First-principles data

[r²SCAN with HSE06 band edges] Ag3AsS4 in Pmn21, Er on Ag's site, site 2a at 0 0.15 0, in the growth that favours it most (remark: further charges may be stable): ΔHf (EF = E_VBM + Eg/2) = 1.86 eV
[r²SCAN+rVV10 with HSE06 band edges] rhombohedral HgIn4As4Se in R3m, fluorine-for-selenium substitution (F_Se), defect formation energy minimized over growth conditions: ΔHf (EF = E_VBM + Eg/2) = 0.76 eV
[r²SCAN with HSE06 band edges] tetragonal KNaNdTaO5 in P4/nmm, magnesium-for-neodymium substitution (Mg_Nd), defect formation energy minimized over growth conditions (remark: further charges may be stable): ΔHf (EF = E_VBM + Eg/2) = 1.53 eV
[r²SCAN+rVV10 with HSE06 band edges] monoclinic PtN2S2 in C2/m, vacant nitrogen site (Va_N), in equilibrium with the host's decomposition products: ΔHf (EF = E_VBM + Eg/2) = 2.75 eV
[r²SCAN with HSE06 band edges] Ca4Nb2O9 in P21/c, La on Ca's site, site 4e at 0.29 0.5 0.77, in the growth that favours it most (remark: further charges may be stable): ΔHf (EF = E_VBM + Eg/2) = -1.53 eV
[r²SCAN with HSE06 band edges] monoclinic ZnGeAsP in Cc, aluminum-for-germanium substitution (Al_Ge), defect formation energy minimized over growth conditions: ΔHf (EF = E_VBM + Eg/2) = -0.17 eV
[r²SCAN with HSE06 band edges] barytocalcite Ba0.5Ca0.5CO3, nitrogen-for-oxygen substitution (N_O), Wyckoff position 4f (0.35, 0.54, 0.11), growth conditions most favorable for the defect: ΔHf (EF = E_VBM + Eg/2) = 1.95 eV
[r²SCAN+rVV10 with HSE06 band edges] CsTeSe3 in P21/c, As on Se's site, site 4e at 0.45 0.2 0.58, in the growth that favours it most (remark: further charges may be stable): ΔHf (EF = E_VBM + Eg/2) = 0.55 eV
[r²SCAN with HSE06 band edges] orthorhombic In2AlN3 in Cmc2_1, magnesium-for-aluminum substitution (Mg_Al), in equilibrium with the host's decomposition products (remark: further charges may be stable): ΔHf (EF = E_VBM + Eg/2) = 1.51 eV
[r²SCAN with HSE06 band edges] orthorhombic ordered Sn0.25Ge0.75O2 in Immm, hydrogen interstitial defect (H_i), defect formation energy minimized over growth conditions: ΔHf (EF = E_VBM + Eg/2) = -0.11 eV
[r²SCAN with HSE06 band edges] ZnSc2S4 thiospinel, nitrogen-for-sulfur substitution (N_S), defect formation energy minimized over growth conditions: ΔHf (EF = E_VBM + Eg/2) = 2.01 eV
[r²SCAN with HSE06 band edges] orthorhombic BaAl4O7 in Pmn2_1, silicon-for-aluminum substitution (Si_Al), 4b site (0.12, 0.68, 0.48), under growth conditions most favorable to the defect: ΔHf (EF = E_VBM + Eg/2) = -1.19 eV
[r²SCAN with HSE06 band edges] orthorhombic P4ON6 in Pnnm, lithium interstitial defect (Li_i), in equilibrium with the host's decomposition products (remark: further charges may be stable): ΔHf (EF = E_VBM + Eg/2) = 1.52 eV
[r²SCAN with HSE06 band edges] Zn2Sn2As3N in C2, Tb on Zn's site, in equilibrium with the phases into which the crystal would decompose: ΔHf (EF = E_VBM + Eg/2) = 1.72 eV
[r²SCAN with HSE06 band edges] wurtz-stannite Li2CdSnS4, aluminum-for-tin substitution (Al_Sn), defect formation energy minimized over growth conditions: ΔHf (EF = E_VBM + Eg/2) = 0.52 eV
[r²SCAN+rVV10 with HSE06 band edges] Tl3BSe3 in P21/m, Tl on Se's site, site 2e at 0.31 0.25 0.55, in the growth that favours it most (remark: further charges may be stable): ΔHf (EF = E_VBM + Eg/2) = 2.49 eV
[r²SCAN+rVV10 with HSE06 band edges] cubic ordered Hg0.75Zn0.25S in P-43m, vacant sulfur site (Va_S), defect formation energy minimized over growth conditions: ΔHf (EF = E_VBM + Eg/2) = 0.74 eV
[r²SCAN+rVV10 with HSE06 band edges] cubic ordered Cd0.875Zn0.125Te in F-43m, tellurium on the cadmium site (Te_Cd), Wyck. 4a, frac. coords. 0 0 0, most defect-favoring growth limit (remark: further charges may be stable): ΔHf (EF = E_VBM + Eg/2) = 1.51 eV
[r²SCAN+rVV10 with HSE06 band edges] CdZn2Te3 in Cc, interstitial Te, in the growth that favours it most: ΔHf (EF = E_VBM + Eg/2) = 2.43 eV
[r²SCAN with HSE06 band edges] cubic ordered Cd0.125Zn0.875Se in F-43m, iron-for-zinc substitution (Fe_Zn), Wyckoff site 24g, x = 0.0, y = 0.25, z = 0.25, growth conditions minimizing the defect's E_form: ΔHf (EF = E_VBM + Eg/2) = 0.29 eV
[r²SCAN+rVV10 with HSE06 band edges] BaP3 in C2/m, Ge on P's site, site 4i at 0.41 0 0.02, in the growth that favours it most: ΔHf (EF = E_VBM + Eg/2) = 0.81 eV
[r²SCAN with HSE06 band edges] orthorhombic LaYO3 in Pnma, zirconium-for-yttrium substitution (Zr_Y), defect formation energy minimized over growth conditions (remark: further charges may be stable): ΔHf (EF = E_VBM + Eg/2) = -1.25 eV
[r²SCAN with HSE06 band edges] wurtz-kesterite Li2ZnSnSe4, hydrogen interstitial defect (H_i), defect formation energy minimized over growth conditions (remark: further charges may be stable): ΔHf (EF = E_VBM + Eg/2) = 1.56 eV
[r²SCAN+rVV10 with HSE06 band edges] ilmenite-type TiSnO3, oxygen self-interstitial (O_i), defect formation energy minimized over growth conditions (remark: further charges may be stable): ΔHf (EF = E_VBM + Eg/2) = 1.73 eV
[r²SCAN with HSE06 band edges] 4M-YSeF, yttrium self-interstitial (Y_i), defect formation energy minimized over growth conditions: ΔHf (EF = E_VBM + Eg/2) = 2.43 eV
[r²SCAN with HSE06 band edges] MgGeO3 in Pbca, Cl on O's site, site 8c at 0.03 0.69 0.49, in the growth that favours it most: ΔHf (EF = E_VBM + Eg/2) = 0.88 eV
[r²SCAN with HSE06 band edges] BaB2Se6 in Cmce, Sb on Se's site, site 16g at 0.21 0.19 0.59, in the growth that favours it most: ΔHf (EF = E_VBM + Eg/2) = 2.10 eV
[r²SCAN with HSE06 band edges] monoclinic ordered CaSe0.2S0.8 in C2/m, chlorine-for-sulfur substitution (Cl_S), most favourable growth environment for this defect, position 4i, (x, y, z) = (0.4, 0, 0.1): ΔHf (EF = E_VBM + Eg/2) = -1.35 eV
[r²SCAN with HSE06 band edges] monoclinic AgMnO4 in P2_1/c, strontium-for-silver substitution (Sr_Ag), in equilibrium with the host's decomposition products: ΔHf (EF = E_VBM + Eg/2) = 0.04 eV
[r²SCAN+rVV10 with HSE06 band edges] monoclinic ordered MgTe0.5Se0.5 in Cm, vacant magnesium site (Va_Mg), Wyck. 2a, frac. coords. 0.23 0 0.74, most defect-favoring growth limit: ΔHf (EF = E_VBM + Eg/2) = 1.66 eV
[r²SCAN with HSE06 band edges] Y3Ga5O12 garnet, yttrium on the gallium site (Y_Ga), Wyck. 16a, frac. coords. 0 0 0, most defect-favoring growth limit: ΔHf (EF = E_VBM + Eg/2) = 0.59 eV
[r²SCAN with HSE06 band edges] rhombohedral RbSn2(PO4)3 in R-3, nickel-for-tin substitution (Ni_Sn), 6c site (0, 0, 0.15), most favorable growth conditions for this defect (remark: further charges may be stable): ΔHf (EF = E_VBM + Eg/2) = 2.04 eV